{"compound": "Cu₃AsS₄", "space_group": "Pmm2", "method": "r2SCAN+D4", "DOS within ~0.4 eV of E_F [states/eV per atom]": 0.477}
{"compound": "PdAl", "space_group": "P2₁3", "system": "Mg on the Pd site, 1 in 16", "method": "N12", "DOS within ~0.4 eV of E_F [states/eV per atom]": 0.195}
{"compound": "La₂Cu₂O₅", "space_group": "Pbam", "system": "Nb on the La site, 1 in 8", "method": "r2SCAN+SOC", "DOS within ~0.4 eV of E_F [states/eV per atom]": 0.217}
{"compound": "C15 GdIr₂", "system": "Zr on the Gd site, 1 in 8", "method": "DFT (r2SCAN)", "DOS within ~0.4 eV of E_F [states/eV per atom]": 0.702, "spin polarization around the Fermi energy [%]": 8.47, "net μ_spin per cell [Bohr magnetons]": 49.48, "largest on-site spin moment [Bohr magnetons]": 6.843}
{"compound": "Y₂PtNi₃Si₄", "space_group": "P-4m2", "method": "hybrid DFT (HSE06)", "DOS within ~0.4 eV of E_F [states/eV per atom]": 0.364}
{"compound": "HfPt2", "space_group": "Fmmm", "method": "WC", "DOS within ~0.4 eV of E_F [states/eV per atom]": 0.647}
{"compound": "Sr₂Au₆Ge₃", "space_group": "P31m", "system": "In on the Au site (3-fold site), 1 in 18", "method": "rev-vdW-DF2", "DOS within ~0.4 eV of E_F [states/eV per atom]": 0.381}
{"compound": "HfGaAl", "space_group": "P4/nmm", "method": "DFT-PBEsol", "DOS within ~0.4 eV of E_F [states/eV per atom]": 0.395}
{"compound": "Ta2W3C5", "space_group": "Amm2", "system": "neutral W vacancy (site 2 of 2), 30-atom cell", "method": "r2SCAN+D3(BJ)", "DOS within ~0.4 eV of E_F [states/eV per atom]": 0.411}
{"compound": "ScCo₂BSi", "space_group": "Fmm2", "method": "hybrid DFT (HSE06)", "DOS within ~0.4 eV of E_F [states/eV per atom]": 0.255}
{"compound": "In₃O₄", "space_group": "I4₁/amd", "system": "Si on the In site (4-fold site), 1 in 12", "method": "DFT-PBEsol", "DOS within ~0.4 eV of E_F [states/eV per atom]": 0.142}
{"compound": "Nb₂MoSe₆", "space_group": "P-1", "method": "HSE06+D3(BJ)", "DOS within ~0.4 eV of E_F [states/eV per atom]": 0.236}
{"compound": "Au₄Ga₃Sn₃", "space_group": "P3m1", "system": "Cd on the Ga site (site 1 of 3), 8.33% Cd", "method": "DFT (r2SCAN)", "DOS within ~0.4 eV of E_F [states/eV per atom]": 0.338}
{"compound": "Hf3VC4", "space_group": "Pm-3m", "system": "Ti substituting for Hf, 1 in 12", "method": "DFT (r2SCAN)", "DOS within ~0.4 eV of E_F [states/eV per atom]": 0.329}
{"compound": "FeC2", "space_group": "Pnnm", "system": "on the lattice of FeN2", "method": "v2-sregTM", "DOS within ~0.4 eV of E_F [states/eV per atom]": 0.553, "spin polarization around the Fermi energy [%]": -41.16, "largest on-site spin moment [Bohr magnetons]": 0.814}
{"compound": "IrAl5", "space_group": "I4/mcm", "method": "r2SCAN+SOC", "DOS within ~0.4 eV of E_F [states/eV per atom]": 0.274}